Calculated properties

YV2Al4 (I4/mmm); PBEsol+DMFT; electronic heat capacity coefficient γ: 12.047 mJ/(mol K²)
amorphous Ge2As3Se5; r2SCAN+rVV10 (remark: a learned potential made the glass); vibrational entropy at 300 K: 4.79 k_B per atom; zero-point energy: 28.0 meV/atom
Cu2GaSeS2 (Cc); DFT-r2SCAN; energy above hull: 6 meV/atom; cohesive energy: 3.72 eV/atom; states at Fermi level: 0.49 per eV per atom; unenhanced Sommerfeld coefficient: 6.84 mJ/(mol K²); density: 4.91 g/cm³
CoSnSb (F-43m); DFT-PBEsol; lowest optical phonon at the zone centre (negative if imaginary): 158.6 cm⁻¹; mean linear thermal expansion coefficient at 300 K: 13.68 10⁻⁶/K; mean Grüneisen parameter at 300 K: 2.126; heat capacity at constant pressure at 300 K: 75.00 J/(mol K); entropy at 298.15 K: 113.49 J/(mol K)
indium monoxide (InO) (I4/mmm); DFT-PBEsol; lowest optical phonon at the zone centre (negative if imaginary): 131.2 cm⁻¹; mean linear thermal expansion coefficient at 300 K: 6.921 10⁻⁶/K; thermal expansion coefficient across the c axis at 300 K: 8.984 10⁻⁶/K; thermal expansion coefficient along the c axis at 300 K: 2.795 10⁻⁶/K; mean Grüneisen parameter at 300 K: 0.993; heat capacity at constant pressure at 300 K: 42.28 J/(mol K)
Mo3VSe5Te3 (Pm); PBEsol+DMFT; electronic heat capacity coefficient γ: 10.94 mJ/(mol K²)
B3N3H3Br3 (Pnma); r2SCAN+rVV10; isochoric heat capacity (50 K): 59 J/(mol K); isochoric heat capacity (100 K): 89 J/(mol K); isochoric heat capacity (200 K): 127 J/(mol K); isochoric heat capacity (298 K): 158 J/(mol K); isochoric heat capacity (600 K): 221 J/(mol K); isochoric heat capacity (1000 K): 254 J/(mol K)
Y3PtSi3 (Imm2); DFT-r2SCAN; energy above hull: 54 meV/atom; cohesive energy: 5.59 eV/atom; states at Fermi level: 0.62 per eV per atom; unenhanced Sommerfeld coefficient: 10.29 mJ/(mol K²); density: 6.10 g/cm³; formation energy with spin-orbit coupling: -1.012 eV/atom